Cs3KPdPtC4 (space group Cm); r²SCAN; bulk elastic modulus 34 GPa
RuAsSe (space group P2_1); r²SCAN; energy above the hull (EAH) 33 meV atom⁻¹; atomisation energy per atom 4.41 eV per atom; calculated density 7.96 g/cm3; vs measured: RuAsSe (arsenopyrite type, P21/c): density = 8.11 g/cm³ (298 K, X-ray density)
Pt4Ag3Sn (space group I4/mmm), -1.2% isotropic strain within the (110) plane; SG4; cell volume per atom 15.9 Å³/atom
Cd3SSeTe (space group Cm); LDA; min. optical phonon freq. at Γ (imag. as negative) 37.83 cm-1